Th3Bi2As in C2/m by r2SCAN+rVV10 => magnetic moment per formula unit 0.00 μB
LiCu3TiSe4 in P-43m by DFT-PBE => magnetic moment per formula unit 0.00 μB
Ca2Hg2Po in P-3m1 by DFT-r2SCAN => magnetic moment per formula unit 0.00 μB
LuRh3 in Pm-3m by r2SCAN+rVV10 => magnetic moment per formula unit 0.00 μB
Ag2CO3 in Pm by DFT-r2SCAN => magnetic moment per formula unit 0.00 μB
K5ZnO2Te in P4/mmm by r2SCAN+rVV10 => magnetic moment per formula unit 0.84 μB
Cu3Hg in P63/mmc by DFT-r2SCAN => magnetic moment per formula unit 0.00 μB
Li3Co2NbO6 in C2/m by DFT-PBEsol (remark: another spin order may be lower) => magnetic moment per formula unit 6.23 μB
tetragonal La-327 by DFT-HSE06 => magnetic moment per formula unit 3.0 μB
TaSb2 in C2/m by r2SCAN+rVV10 => magnetic moment per formula unit 0.00 μB
La3SCl3 in Pm-3m by r2SCAN+rVV10 => magnetic moment per formula unit 0.00 μB
In2WN2 in Pmm2 by r2SCAN+rVV10 => magnetic moment per formula unit 0.00 μB